Computed values

At the PET-OMAD-S (machine-learned potential) level, Cu₃GeTe (space group Pmmm) shows a cell volume V of 92.09 Å³ and a number of formula units Z of 1. According to HSE12s+SOC, LaNi (space group P63/mmc) has a cell volume V of 93.46 Å³ and a number of atoms in the cell of 4. According to vdW-DF3-opt2, cubic CsPbCl3 (space group Pm-3m) has a unit-cell volume of 179.1 Å³ and a number of atoms in the cell of 5. According to DFT-LDA, Nb₄Rh₄Sn₃Sb (space group P-43m) has a cell volume of 228.3 Å³ and a number of formula units Z of 1. According to HSE06 hybrid DFT, InGa₃Sb₃As (space group Pmn2₁) has a unit cell volume of 459.2 Å³ and a number of atoms in the cell of 16. According to GGA-PBEsol, TiGeSi (space group P2/c) has a unit cell volume of 176.0 Å³, a number of atoms in the cell of 12 and a volume per atom of 14.67 Å³. According to TM, RhBi₂ (space group C2/m) has a cell volume (12 atoms) of 293.8 Å³. At the SevenNet-0+D3(BJ) (machine-learned potential) level, C₁₀Br₈ (space group P2₁/c) shows a cell volume V of 774.1 Å³ and a number of formula units Z of 2. According to DFT-LDA, NbGa (space group Cmcm) has a unit cell volume of 126.6 Å³, a number of formula units Z of 4 and a volume per atom of 15.82 Å³. According to r2SCAN+D3(BJ), Ag₂LiAsSe₄ (space group I-4) has a volume of the conventional unit cell (Z = 2) of 393.0 Å³. At the r2SCAN meta-GGA level, Fe₃Ir₂TeS₁₂ (space group P2₁/m) shows a volume of the conventional unit cell of 594.7 Å³ and a number of formula units Z of 2. According to WC, zinc-blende cadmium selenide (space group F-43m) has a volume of the conventional unit cell of 224.9 Å³ and a number of formula units Z of 4. At the rigid-ion Morse (force field) level, Ba₂Sc₂O₅ (space group C2/m) shows a cell volume (Z = 2) of 300.6 Å³. According to HSE06+D3(BJ), C6H9N5Pd (space group P-1) has a unit cell volume of 410.7 Å³, a number of atoms in the cell of 42 and a volume per atom of 9.779 Å³. At the r2SCAN+D3(BJ) level, Ga₂TeSe (space group R3m) shows a cell volume (hexagonal axes) of 328.9 Å³ and a number of formula units Z of 3. At the rVV10 level, ZrNb₂Si₂ (space group P4/mbm) shows a cell volume (Z = 2) of 169.8 Å³. At the r2SCAN meta-GGA level, AgSbS (space group Pnma) shows a unit cell volume of 325.9 Å³ and a number of formula units Z of 4. According to HSE06 hybrid DFT, GeC2N4 (space group Pn-3m) has a unit-cell volume of 320.5 Å³ and a number of atoms in the cell of 14. According to optB86b-vdW, zabuyelite (lithium carbonate) (space group C2/c) has a cell volume of 234.0 Å³ and a number of formula units Z of 4. According to r2SCAN meta-GGA, Ba₂Ag₃Ga₅ (space group Ibam) has a unit-cell volume of 925.6 Å³ and a number of formula units Z of 4. At the r2SCAN+U level, La₃Co₂NbO₉ (space group P2₁/c) shows a volume of the conventional unit cell (Z = 4) of 772.8 Å³. At the r2SCAN meta-GGA level, Ga₃AlP₃As (space group Pmm2) shows a volume of the conventional unit cell of 167.2 Å³ and a number of formula units Z of 1. According to r2SCAN meta-GGA, AcCoN₃ (space group C2/m) has a cell volume V of 335.8 Å³, a number of atoms in the cell of 20 and a volume per atom of 16.79 Å³. According to r2SCAN+rVV10, LiSnF3 (space group P21/c) has a unit cell volume (Z = 4) of 276.8 Å³.